Calculated properties

Formula	Space group	Case	Method	Remark	Result
tetragonal Ni4 P2 Zr1	P42/mnm	-	DFT-r2SCAN	-	stiffness matrix element C11 306 GPa; stiffness matrix element C12 150 GPa; stiffness matrix element C13 168 GPa; stiffness matrix element C33 330 GPa; stiffness matrix element C44 105 GPa; stiffness matrix element C66 93.7 GPa
orthorhombic Au1 In2 La3 Mg1 Pt2	Amm2	-	DFT-r2SCAN	-	spectral reflectance R(λ) at 450 nm 47 %; spectral reflectance R(λ) at 550 nm 55 %; spectral reflectance R(λ) at 633 nm 55 %; spectral reflectance R(λ) at 650 nm 58 %
monoclinic Ag1 Cs1 H3 Na1	P21/m	-	DFT-r2SCAN	-	nearest-neighbour bond length d(Ag–H) 1.70 Å; nearest-neighbour bond length d(Na–H) 2.40 Å; nearest-neighbour bond length d(Cs–H) 2.90 Å
monoclinic Ag3 Au1	C2/m	(010) slab, 7.2 Å film	DFT (LDA)	doubtful: it includes the strain energy of another functional's geometry	surface formation energy 1.6 J/m²
hexagonal Lu1 O3 Y1	P63/mmc	-	DFT-r2SCAN	-	bulk modulus B0 152 GPa
trigonal Pt2 Sn1 Te3	P-3m1	-	r2SCAN+rVV10	-	Pt 5d partial density of states at the Fermi level per eV per Pt atom 0.24; Sn 5s partial density of states at the Fermi level per eV per Sn atom 0.034; Sn 5p partial density of states at the Fermi level per eV per Sn atom 0.79; Te 5s partial density of states at the Fermi level per eV per Te atom 0.032; Te 5p partial density of states at the Fermi level per eV per Te atom 0.29
orthorhombic P1 S1 Tm1	Pnma	at 600 K	DFT-r2SCAN	-	lattice thermal conductivity along the a axis 3.8 W/mK; κL,b 4.0 W/mK; κL along c 1.5 W/mK
triclinic C20H17N3O3	P1	-	r2SCAN+rVV10	-	E_hull 275 meV/atom; cohesive energy Ec 5.11 eV per atom; crystal density 1.43 g/cm3
orthorhombic F2 I1 O2 Rb1	Pca21	(100) slab, 12.7 Å film	r2SCAN+rVV10	-	surface formation energy 0.3 J/m²
monoclinic Fe1 Ir1 Sb6	C2/m	-	r2SCAN+rVV10	-	mean net atomic charge of Fe from Bader analysis 0.06 e; mean net atomic charge of Ir from Bader analysis -0.89 e; mean net atomic charge of Sb from Bader analysis 0.14 e
Al4BAs3Sb2	R3m	-	DFT-PBEsol	-	lowest q = 0 optical phonon frequency ν_opt (minus sign if imaginary) 37.73 cm^-1
Mg3Pt2Cu	Cmmm	-	DFT-HSE06	-	lowest q = 0 optical phonon frequency ν_opt (minus sign if imaginary) 78.31 cm^-1
amorphous As39Ge8Te53	-	-	r2SCAN+rVV10	a learned potential made the glass; this method failed its lab check; its conductivities tend to be low	100 K thermal conductivity by the Allen-Feldman (AF) method 0.125 W/mK; 150 K thermal conductivity by the Allen-Feldman (AF) method 0.130 W/mK; 200 K thermal conductivity by the Allen-Feldman (AF) method 0.132 W/mK; 250 K thermal conductivity by the Allen-Feldman (AF) method 0.133 W/mK; 400 K thermal conductivity by the Allen-Feldman (AF) method 0.134 W/mK; 500 K thermal conductivity by the Allen-Feldman (AF) method 0.134 W/mK
titanite-type CaAlSiO4F	-	(110) slab, SiO termination above O, from the bulk band edges	DFT-r2SCAN	-	E_vac − E_VBM 9.5 eV
wurtzite AlN	-	complex of Zn substituting for Al and an Al vacancy	PBE0	Zn_Al–v_Al can rearrange into a lower defect; v_Al can rearrange into a lower defect	Eb (positive = bound) for (Zn_{Al}-V_{Al}) (q = 0) formed from Zn_{Al} (q = -1) + V_{Al} (q = +1) 0.56 eV; Eb (positive = bound) for (Zn_{Al}-V_{Al}) (q = -1) formed from Zn_{Al} (q = -1) + V_{Al} (q = 0) 0.04 eV; Eb (positive = bound) for (Zn_{Al}-V_{Al}) (q = -2) formed from Zn_{Al} (q = -1) + V_{Al} (q = -1) -0.23 eV; Eb (positive = bound) for (Zn_{Al}-V_{Al}) (q = -3) formed from Zn_{Al} (q = -1) + V_{Al} (q = -2) -0.79 eV
monoclinic Au3 In1 Li1	Cm	-	DFT-r2SCAN	-	theoretical band gap Eg 0.0 eV